Calculations on Au₃BiSbSn (Cmcm, No. 63) with DFT-r2SCAN yield a calculated energy gap of 0.00 eV.
With DFT-r2SCAN, we obtain for As₄Ca₂IrPd₃ (P-4m2, No. 115) a ΔEf of -0.72 eV per atom.
With the study of a defect in DD-RSH-CAM (in r²SCAN's lattice), we obtain for interstitial fluorine in H-type lanthanum disilicate (P-1, No. 2) a donor level below the CBM (DD-RSH-CAM) of 5.60 eV, a DD-RSH-CAM acceptor transition level of the defect relative to the valence band maximum of 2.93 eV and a DD-RSH-CAM energy separation between the deepest defect level and the nearer of the VBM and CBM of 2.93 eV.
Calculations on S₄Te₂Zr₃ (P-3m1, No. 164) (at 1.5 GPa) with vdW-DF-cx yield a N(E) within ~0.2 eV of EF of 0.256 states/eV per atom.
With DFT-r2SCAN, we obtain for Co₂Ge₄NbNi₂W₃ (Pm, No. 6) a volume per atom of 13.5 Å^3/atom.
Calculations on Hf₃NZn₃ (Fd-3m, No. 227) with DFT-r2SCAN yield an elastic stiffness constant C11 of 278 GPa, an elastic stiffness constant C12 of 85.5 GPa and an elastic stiffness constant C44 of 93.9 GPa.
With the study of adsorption in HSE06 (starting from r²SCAN+rVV10's structures), we obtain for a (11-20)-oriented surface of I₆RbTa (R-3, No. 148) a HSE06 adsorption energy of CO of -0.06 eV.
With DFT-r2SCAN, we obtain for CaGaIrSn (Amm2, No. 38) a maximum ρλ over the transport axes of 27.6 ×10⁻¹⁶ Ω m².
With r²SCAN+rVV10, we obtain for LuRb₂S₄Sc (P-3m1, No. 164) (evaluated at temperature T = 300 K) a cutoff frequency for 50% of the phonon heat transport of 61 cm-1 and a cutoff frequency for 90% of the phonon heat transport of 163 cm-1.
Calculations on ordered Hf₀.₂₅Zr₀.₇₅N (C2/m, No. 12) (-0.75% strain applied along the [100] axis) with vdW-DF2 yield a volume per atom of 12.7 Å^3/atom.
With DFT-r2SCAN, we obtain for CuMgSn (P-62m, No. 189) an imaginary dielectric function ε2 (interband only) at 3 eV of 16 and an imaginary dielectric function ε2 (interband only) at 5 eV of 4.8.
With r²SCAN+rVV10, we obtain for HI₂ (C2/m, No. 12) a NN H–H separation of 0.74 Å and a NN I–I separation of 2.90 Å.
With DFT-r2SCAN, we obtain for Ti3Si (Cmcm) a volume per atom of 15.4 Å^3/atom.
With DFT-r2SCAN, we obtain for Cr4GaAl (P4/mmm) an imaginary dielectric function ε2 (interband only) at 3 eV of 18 and an imaginary dielectric function ε2 (interband only) at 5 eV of 9.7.
With r²SCAN+rVV10 with HSE06 band edges, we obtain for Pr on Cd's site in Cu2CdSnTeSe3 (Cm) (in the growth that favours it most) an E_form at the VBM (q = +1) of 1.07 eV, an E_form at the VBM (q = 0) of 1.66 eV and an E_form at the VBM (q = -1) of 2.96 eV.
Calculations on CrF₆K (R-3, No. 148) with GW (G0W0 from r²SCAN) yield a magnitude of the valence-band-edge exchange splitting of 1.85 eV, a magnitude of the conduction-band-edge exchange splitting of 0.74 eV, a quasiparticle renormalization factor Z at the VBM of 0.70 and a QP renormalization factor Z_CBM of 0.70.
Calculations on Al₃BaPd (Cmcm, No. 63) with DFT-r2SCAN yield an imaginary dielectric function ε2 (interband only) at 3 eV of 11 and an imaginary dielectric function ε2 (interband only) at 5 eV of 5.2.
With r²SCAN with HSE06 band edges, we obtain for selenium on the zinc site in ordered ZnSe₀.₇₅S₀.₂₅ (P-43m, No. 215) (remark: further charges may be stable) a (2+/1+) defect level above the top of the valence band of 0.21 eV, a (2+/1+) defect level below the bottom of the conduction band of 2.37 eV, a (1+/0) defect level above the top of the valence band of 0.59 eV, a (1+/0) defect level below the bottom of the conduction band of 1.99 eV, a (0/2−) defect level above the top of the valence band of 1.94 eV and a (0/2−) defect level below the bottom of the conduction band of 0.64 eV.
Calculations on NbSe₄Ti (P2/m, No. 10) (-1% (001) biaxial strain) with vdW-DF3-opt2 yield a calculated energy gap of 0.00 eV.
With DFT-r2SCAN, we obtain for Cu₂KS₄V (Ama2, No. 40) (remark: signs depend on the cell's orientation) an ionic Pockels coefficient r23 of -0.19 pm/V, an ionic Pockels coefficient r33 of 0.61 pm/V, an ionic Pockels coefficient r42 of 0.05 pm/V, an ionic Pockels coefficient r51 of -0.76 pm/V and an ionic Pockels coefficient r13 of 0.98 pm/V.
Calculations on electrons in the conduction band of α-silver orthovanadate with r²SCAN with spin–orbit coupling (remark: The undoped crystal's own electrons and holes change the coefficient by 10 μV/K or more up to 10¹⁸ per cm³ at 900 K, and the second set's often at heavier doping and lower temperature too. Those values hang on the gap, and on giving electrons and holes the same relaxation time. r2SCAN usually makes a gap too narrow. HSE06 gives these bands a gap of 2.03 eV) yield a thermoelectric power at 600 K and a carrier density of 1e+18 cm⁻³ of -677 μV/K, a thermoelectric power at 600 K and a carrier density of 1e+19 cm⁻³ of -479 μV/K, a thermoelectric power at 600 K and a carrier density of 1e+20 cm⁻³ of -282 μV/K and a thermoelectric power at 600 K and a carrier density of 1e+21 cm⁻³ of -97 μV/K.
With rVV10, we obtain for C15 Ni₂Sc a spin moment per Sc atom of 0.00 Bohr magnetons and a spin moment per Ni atom of 0.00 Bohr magnetons.
Calculations on BeLiP (P4/nmm, No. 129) with DFT-HSE06 yield a calculated minimum direct band gap of 2.23 eV and a calculated band gap in the presence of spin-orbit coupling of 1.75 eV.
With r²SCAN shifted to the HSE06 gap, we obtain for Ca₂IrO₆Zn (C2/m, No. 12) a calculated absorption edge offset above Eg of 0.25 eV, an absorption threshold for vertical transitions at α = 10 μm⁻¹ of 2.17 eV, a direct optical absorption coefficient α at λ = 589 nm of 5.2 per μm and an ideal solar cell efficiency η (thickness L = 0.5 μm, direct absorption) of 20.0 %.